HSE06 hybrid DFT run on baddeleyite-type HfO₂, Nb_{Hf}-Al_{Hf} finished: (+/0) donor level above the valence band = 0.61 eV, (+/0) donor level below the conduction band = 5.08 eV, (0/−) acceptor level above the valence band = 4.11 eV, (0/−) acceptor level below the conduction band = 1.58 eV, (−/2−) double acceptor level above the valence band = 4.70 eV, (−/2−) double acceptor level below the conduction band = 0.99 eV
r2SCAN meta-GGA run on amorphous Al₀.₅N₀.₅, S_{N}, site average (remark: the same calculation in HSE06 failed its lab check in oxides; a learned potential made the glass) finished: (2+/+) double donor level above the valence band = -0.29 eV, (+/0) donor level above the valence band = 2.28 eV, (0/−) acceptor level above the valence band = 2.36 eV, (+/−) transition level above the valence band = 2.32 eV
r2SCAN meta-GGA run on amorphous SiO2, Ir on Si's site, mean over sites (remark: the same calculation in HSE06 failed its lab check; a learned potential made the glass) finished: (+/0) donor level above the valence band = 1.14 eV, (0/−) acceptor level above the valence band = 3.62 eV, (−/2−) double acceptor level above the valence band = 5.40 eV
r2SCAN meta-GGA run on α-quartz GeO2 (space group P3121), Al on Ge's site next to F on O's site (remark: Al_Ge–F_O(-2) is lower with its parts further apart) finished: (0/2−) transition level above the valence band = 4.48 eV
r2SCAN with HSE06 band edges run on dysprosium oxide (space group P-3m1, #164), Fe on the Dy site (remark: 4f levels left out) finished: (0/−) acceptor level above the valence band = 2.76 eV, (0/−) acceptor level below the conduction band = 2.99 eV, (−/2−) double acceptor level above the valence band = 4.81 eV, (−/2−) double acceptor level below the conduction band = 0.94 eV, (2−/3−) triple acceptor level above the valence band = 5.12 eV, (2−/3−) triple acceptor level below the conduction band = 0.63 eV
HSE06 hybrid DFT run on β-Ga₂O₃ (space group C2/m), C_{O}, 4i site at (0.5, 0, 0.76) (remark: further charges may be stable) finished: (4+/3+) transition level above the valence band = 1.70 eV, (4+/3+) transition level below the conduction band = 2.50 eV, (3+/2+) triple donor level above the valence band = 1.74 eV, (3+/2+) triple donor level below the conduction band = 2.47 eV, (2+/0) transition level above the valence band = 1.96 eV, (2+/0) transition level below the conduction band = 2.25 eV
HSE06 hybrid DFT run on cubic diamond (C), As_{C} finished: (+/0) donor level above the valence band = 5.09 eV, (+/0) donor level below the conduction band = 0.21 eV
r2SCAN with HSE06 band edges run on strontium hafnium tin oxide (Sr₄Hf₃SnO₁₂) (space group P1̄), V_{Sr}, 2i site at (0.5, 0.03, 0.25) (remark: further charges may be stable) finished: (3+/2+) triple donor level above the valence band = 0.09 eV, (3+/2+) triple donor level below the conduction band = 5.84 eV, (2+/−) transition level above the valence band = 0.55 eV, (2+/−) transition level below the conduction band = 5.38 eV, (−/2−) double acceptor level above the valence band = 1.19 eV, (−/2−) double acceptor level below the conduction band = 4.74 eV
HSE06 hybrid DFT run on AgGaS2 (space group Pna21), Si on Ga's site finished: (+/0) donor level above the valence band = 2.35 eV, (+/0) donor level below the conduction band = 0.03 eV
HSE06 hybrid DFT run on 1T-ZrS₂, Hᵢ finished: (+/0) donor level above the valence band = 1.66 eV, (+/0) donor level below the conduction band = 0.02 eV
DD-RSH-CAM run on As3 Ga5 Se3 (space group Pmm2), V_{As} (remark: further charges may be stable) finished: (3+/+) transition level above the valence band = 0.08 eV, (3+/+) transition level below the conduction band = 1.61 eV, (+/−) transition level above the valence band = 0.73 eV, (+/−) transition level below the conduction band = 0.96 eV, (−/2−) double acceptor level above the valence band = 1.50 eV, (−/2−) double acceptor level below the conduction band = 0.20 eV
HSE06 hybrid DFT run on Rb2YScTe4 (space group P2/m), F on Te's site, site 2m at 0.24 0 0.7 finished: (+/0) donor level above the valence band = 1.70 eV, (+/0) donor level below the conduction band = 0.06 eV